{"compound": "MgZnO₂", "space_group": "Pmn2₁", "method": "AM05", "cell volume V [Å³]": 95.76, "number of formula units Z": 2, "volume per atom [Å³]": 11.97}
{"compound": "Bi₂O₂Se", "space_group": "I4/mmm", "method": "DFT (LDA)", "unit cell volume [Å³]": 178.2, "number of atoms in the cell": 10}
{"compound": "Hg₂GeTe₄", "space_group": "C2", "method": "DFT-r2SCAN", "unit cell volume [Å³]": 470.3, "number of formula units Z": 2, "volume per atom [Å³]": 33.59}
{"compound": "GeSc₂SeTe₃", "space_group": "Imm2", "method": "DFT-r2SCAN", "volume of the conventional unit cell (14 atoms) [Å³]": 392.4, "volume per atom [Å³]": 28.03}
{"compound": "AgCu₅", "space_group": "P4/mmm", "method": "HISS", "volume of the unit cell [Å³]": 77.90, "number of atoms in the cell": 6, "volume per atom [Å³]": 12.98}
{"compound": "Nb₆GaGe", "space_group": "Pm3̄", "method": "DFT-r2SCAN", "volume of the unit cell (8 atoms) [Å³]": 136.9, "volume per atom [Å³]": 17.11}
{"compound": "HfTi₂Si₂", "space_group": "P4/mbm", "method": "PET-OMat-S (machine-learned potential)", "cell volume V [Å³]": 161.8, "number of formula units Z": 2, "volume per atom [Å³]": 16.18}
{"compound": "Tl7TcP8O16F16", "space_group": "C2/m", "method": "r2SCAN+rVV10", "cell volume (96 atoms) [Å³]": 1541}
{"compound": "orthorhombic NiGe", "space_group": "Pnma", "method": "r2SCAN+SOC", "unit-cell volume (Z = 4) [Å³]": 106.4, "volume per atom [Å³]": 13.29}
{"compound": "HgBe₇S₆Se₂", "space_group": "P3m1", "method": "DFT-PBEsol", "cell volume V [Å³]": 257.7, "number of atoms in the cell": 16}
{"compound": "BaSrMnVO₆", "space_group": "F4̄3m", "method": "PET-OMat-S (machine-learned potential)", "unit cell volume (Z = 4) [Å³]": 499.7}
{"compound": "spinel ZnSc₂O₄", "method": "DFT-r2SCAN", "unit cell volume [Å³]": 664.7, "number of atoms in the cell": 56}